Computed values

Calculations on orthorhombic Sc4NiC2 [Cmcm] with DFT (r2SCAN) yield an average Sc Bader charge of 1.59 e, an average Ni Bader charge of -1.88 e and an average C Bader charge of -2.23 e. Calculations on orthorhombic LaIrCuIn5 [Imm2] with DFT (r2SCAN) yield an average La Bader charge of 1.57 e, an average Ir Bader charge of -1.51 e, an average Cu Bader charge of -0.58 e and an average In Bader charge of 0.10 e.